Computed values

compound & space group & case & method & remark & result & experimental value \\
\hline
KLiS & P4/nmm & at 300 K & DFT-r2SCAN & - & lattice thermal conductivity 3.3 W/(m K); isotopically pure lattice thermal conductivity 3.4 W/(m K); lattice thermal conductivity in 100 nm grains 2.5 W/(m K); lattice thermal diffusivity 1.9 mm²/s; isochoric heat capacity 1.74 MJ/(m³ K); heat capacity weighted anharmonic linewidth percent of frequency 3.2 & - \\
Ba2 In1 Si1 & #38 & - & DFT-r2SCAN & - & field gradient Vzz (In) -6.75 ×10²¹ V/m²; field gradient's asymmetry (In) 0.94; quadrupole coupling size (In) 126 MHz; highest NQR line (In) 19.4 MHz; field gradient Vzz (Si) -2.17 ×10²¹ V/m²; field gradient's asymmetry (Si) 0.89 & - \\
AsO2 & P-1 & at 300 K & r2SCAN+rVV10 & - & cubic forces at classical thermal displacements percent of harmonic 13; four phonon percent of heat carrying phonons scattering 13; tunnelling percent of conductivity 3 & - \\
WFeIrRh & I-4m2 & - & DFT-HSE06 & - & lowest optical phonon at the zone centre (negative if imaginary) 141.4 cm⁻¹ & - \\
C3 Li1 N3 O3 Sr1 & #15 & - & DFT-r2SCAN & - & elastic constant (C46) 8.3 GPa & - \\
fluorite-type SrCl2 & Fm-3m & - & HSEsol & - & lattice constant a 6.912 Å & a = 7 Å (cubic) \\
Au1 Cs5 I4 & #139 & - & TASK & - & calculated smallest direct gap 4.990 eV & - \\
Ni4 Pt3 & #146 & - & DFT-r2SCAN & - & calculated band gap with spin-orbit coupling 0.00 eV & - \\
Au3 Bi2 Cs1 Na2 & #166 & - & optPBE-vdW & doubtful: it relaxed to a cell whose proportions differ from the given one's by over 8% & elastic Debye temperature 113.6 K & - \\
Ba2 Lu2 O5 & #46 & - & DFT-r2SCAN & - & energy above hull 36 meV/atom; cohesive energy 6.36 eV/atom; density 7.31 g/cm³ & - \\
Mg2 Na2 O3 & #14 & - & DFT-r2SCAN & - & distance to the next valence band 0.00 eV & - \\
Ge1 Li2 O2 S2 Sr1 & #5 & - & DFT-r2SCAN & - & energy above hull 56 meV/atom; cohesive energy 4.45 eV/atom; density 3.21 g/cm³ & - \\